Calculated properties

trigonal K$_3$NaSe$_2$O$_8$ | DFT (PBEsol) | unit cell volume (14 atoms) 222.7 Å³
Al5BiAs2Se3 (Pmm2) | HSE12s+SOC | unit cell volume (Z = 1) 282.3 Å³ | volume per atom 25.66 Å³
V$_2$PtNi$_3$ (P4/mmm) | r2SCAN meta-GGA | unit cell volume 72.87 Å³ | number of atoms in the cell 6
YZnAsO (P4/nmm) | HSE06 hybrid DFT | unit cell volume (8 atoms) 138.3 Å³